First-principles data

Sn4Ge3Si3 (R3m) by PBEsol => cell volume (hexagonal axes, 30 atoms) 790.7 Å³, volume per atom 26.36 Å³
SrAg2Pd (Cmcm) by PBEsol => cell volume (Z = 4) 341.0 Å³
Li5HBr3F (Cm) by r²SCAN => unit cell volume 383.4 Å³, number of atoms in the cell 20
Ca4In (I4/m) by PET-OMAD-S (machine-learned potential) => unit cell volume (Z = 2) 357.4 Å³
zinc-blende SiGe (F-43m) by PBE => conventional cell volume 176.8 Å³, number of formula units Z 4, volume per atom 22.10 Å³
Sr2Au2NiO2Se2 (I4/mmm) by MS-PBEl (remark: doubtful) => unit cell volume (18 atoms) 324.6 Å³, volume per atom 18.03 Å³
MgZn3STe3 (R3m) by r²SCAN => volume of the unit cell (hexagonal axes) 657.7 Å³, number of formula units Z 3
Nb7Si (I4/mmm) by GFN1-xTB (tight binding) => unit cell volume 295.6 Å³, number of formula units Z 2
Mg13Cd7Zn14SnSe35 (P1) by HSEsol => conventional cell volume (Z = 1) 1751 Å³
LuAgCuAl (F-43m) by LDA => unit cell volume (Z = 4) 262.4 Å³
SmPd2Al3 (P6/mmm) by optB86b-vdW => unit cell volume (Z = 1) 106.7 Å³
VWCN (R3m) by PBE => cell volume (hexagonal axes) 119.1 Å³, number of formula units Z 3, volume per atom 9.928 Å³
Sc3AlC3 (Pnma) by r²SCAN => unit cell volume (Z = 4) 357.6 Å³
Ga4B3N6P (R3m) by r²SCAN => unit cell volume (hexagonal axes, Z = 3) 418.1 Å³
Al5Ni (P4/mmm) by PBEsol => cell volume 88.16 Å³, number of atoms in the cell 6
Cs2KVBr6 (Fm-3m) by r²SCAN => unit cell volume (Z = 4) 1445 Å³
LiCoO2 (lithium cobalt dioxide) (Pna2_1) by r2SCAN+U => cell volume V 172.2 Å³, number of atoms in the cell 16, volume per atom 10.76 Å³
thenardite (Na2SO4) (Fddd) by MACE-MPA-0 (machine-learned potential) => cell volume 745.6 Å³, number of formula units Z 8
ScCuSi (Cmcm) by r²SCAN => unit cell volume 188.9 Å³, number of formula units Z 4, volume per atom 15.74 Å³
ZnNiO2 (Pmmm) by HSE06 => volume of the unit cell 37.70 Å³, number of formula units Z 1
GdFe5Al4 (Pmmm) by r²SCAN => cell volume 144.5 Å³, number of atoms in the cell 10, volume per atom 14.45 Å³
ZrTa3C4 (Cmmm) by r²SCAN => unit cell volume 184.3 Å³, number of formula units Z 2, volume per atom 11.52 Å³
Sr3CrRuO7 (I4mm) by r²SCAN => unit cell volume 306.7 Å³, number of atoms in the cell 24, volume per atom 12.78 Å³
A7 elemental phosphorus (R-3m) by r2SCAN+rVV10 => unit cell volume (hexagonal axes, 6 atoms) 94.98 Å³, volume per atom 15.83 Å³
ordered In0.4Al0.6Sb (Cmc2_1) by r2SCAN+rVV10 => volume of the conventional unit cell (40 atoms) 1247 Å³
ordered Y3Sc0.5In0.5N4 (C2/m) by LDA => cell volume V 427.6 Å³, number of atoms in the cell 32
Sn2SiGe2 (Cm) by r²SCAN => unit cell volume 534.5 Å³, number of formula units Z 4
Mg3Sc2SiO8 (Cm) by r²SCAN => conventional cell volume 305.4 Å³, number of atoms in the cell 28
AgRuO3 (R-3c) by r²SCAN => volume of the conventional unit cell (hexagonal axes, 60 atoms) 763.2 Å³, volume per atom 12.72 Å³
Mg3TiO5 (R-3m) by r²SCAN => unit cell volume (hexagonal axes, 216 atoms) 2218 Å³
Cs2NaIrCl6 (Fm-3m) by rev-vdW-DF2 => unit cell volume 1094 Å³, number of atoms in the cell 40
hcp cobalt metal by PET-OMat-S (machine-learned potential) => unit cell volume 21.58 Å³, number of atoms in the cell 2